Calculated properties

[DFT-r2SCAN] La in place of Ti at the interface of C54-TiSi2(111) on Si(001), 0.56×10¹⁴ per cm² (remark: an idealized interface; this method failed its lab check): segregation energy (from the interior of C54-TiSi2) = -4.09 eV, shift of the electron barrier (doped less clean) = -0.04 eV